Computed values

CoNi₂Si₆ (No. 71) was studied in GGA-PBE, where its conventional cell volume (18 atoms) equals 235.4 Å³ and its volume per atom equals 13.08 Å³.
Within rVV10, Zr₃HfCN₃ (No. 123) is found to have a conventional cell volume of 99.99 Å³, a number of atoms in the cell of 8 and a volume per atom of 12.50 Å³.
TaNb (No. 65) was studied in MACE-MPA-0 (machine-learned potential), where its conventional cell volume equals 73.28 Å³ and its number of formula units Z equals 2.
FeCoPd₂B₄ (No. 6) was studied in SevenNet-l3i5 (machine-learned potential) (remark: doubtful: it relaxed to a cell whose proportions differ from the given one's by over 8%), where its conventional cell volume equals 75.49 Å³, its number of atoms in the cell equals 8 and its volume per atom equals 9.437 Å³.
zircon-type scandium vanadate (No. 141) was studied in r2SCAN+U, where its conventional cell volume equals 281.5 Å³ and its number of atoms in the cell equals 24.
Within SCAN+rVV10, Ba2NbO4 (I4/mmm) is found to have a conventional cell volume of 222.5 Å³ and a number of atoms in the cell of 14.
Within GGA-PBEsol, B3 beryllium selenide is found to have a conventional cell volume (Z = 4) of 135.9 Å³.
Within r²SCAN, Mn7PoO12 (Im-3) is found to have a conventional cell volume of 415.6 Å³ and a number of atoms in the cell of 40.
CsNa5Bi2 (P3m1) was studied in r²SCAN, where its conventional cell volume equals 299.6 Å³ and its number of formula units Z equals 1.
Sr₁₁Os₄O₂₄ (No. 88) was studied in r2SCAN+rVV10, where its conventional cell volume (Z = 4) equals 2161 Å³.
Within r²SCAN, Sc₃In₂Al₃N₈ (No. 8) is found to have a conventional cell volume (32 atoms) of 341.5 Å³.
La₃Tl₄Sn₂ (No. 12) was studied in TM, where its conventional cell volume equals 528.6 Å³ and its number of atoms in the cell equals 18.
Ta₃NbW₂C₃ (No. 156) was studied in GGA-PBEsol, where its conventional cell volume equals 118.6 Å³ and its number of formula units Z equals 1.
Within GGA-PBEsol, Ga3Al2Bi5 (I-4m2) is found to have a conventional cell volume of 637.6 Å³ and a number of formula units Z of 2.
B₂NP (No. 12) was studied in r2SCAN+rVV10, where its conventional cell volume equals 197.7 Å³ and its number of formula units Z equals 4.
Within SevenNet-0 (machine-learned potential), Sn₂NbTiO₆ (No. 107) (remark: doubtful: it relaxed to a cell whose proportions differ from the given one's by over 8%) is found to have a conventional cell volume (Z = 2) of 287.0 Å³.
Li₄RhZrO₆ (No. 5) was studied in r²SCAN, where its conventional cell volume (Z = 2) equals 228.0 Å³.
Within PET-OMat-S (machine-learned potential), BeZrIrAl (No. 215) is found to have a conventional cell volume of 242.4 Å³ and a number of atoms in the cell of 16.
ZrSi₂C₃ (No. 44) was studied in GGA-PBEsol, where its conventional cell volume (12 atoms) equals 144.4 Å³.
Within GGA-PBEsol, Al₂PSbO₈ (No. 65) is found to have a conventional cell volume of 219.3 Å³ and a number of atoms in the cell of 24.
MgGa₂Ge₂As₂ (No. 166) was studied in r2SCAN+rVV10, where its conventional cell volume (hexagonal axes, 21 atoms) equals 449.8 Å³.
RaTiO₃ (No. 221) was studied in DFT-LDA, where its conventional cell volume (Z = 1) equals 63.86 Å³.
Within PET-OMat-S+D3(BJ) (machine-learned potential), Ca₂CrO₃Cl (No. 129) is found to have a conventional cell volume of 199.3 Å³ and a number of formula units Z of 2.
Lu₃ScNi₂Ga₂ (No. 107) was studied in SevenNet-0 (machine-learned potential), where its conventional cell volume equals 304.2 Å³ and its number of atoms in the cell equals 16.
Within r²SCAN, Cs₂HgPb (No. 63) is found to have a conventional cell volume (16 atoms) of 767.7 Å³ and a volume per atom of 47.98 Å³.
Within MACE-MPA-0+D3(BJ) (machine-learned potential), MoSeTe (No. 164) is found to have a conventional cell volume (6 atoms) of 134.8 Å³.
Li4ScTeBr5 (C2/m) was studied in HSE, where its conventional cell volume equals 545.6 Å³, its number of formula units Z equals 2 and its volume per atom equals 24.80 Å³.
Within PET-OMAD-S (machine-learned potential), HgMgTe2 (P63mc) is found to have a conventional cell volume (8 atoms) of 271.6 Å³.
Ta₂AuSi (No. 123) was studied in PET-OMat-S (machine-learned potential), where its conventional cell volume (4 atoms) equals 65.59 Å³.
Within DFT-LDA, Sc₂LaAlO₆ (No. 146) is found to have a conventional cell volume (hexagonal axes) of 347.1 Å³ and a number of atoms in the cell of 30.
CsBaNpZrO₆ (No. 129) was studied in r²SCAN, where its conventional cell volume equals 316.0 Å³ and its number of atoms in the cell equals 20.
Within r²SCAN, Sr₂Au₆Ga (No. 225) is found to have a conventional cell volume of 805.0 Å³ and a number of formula units Z of 4.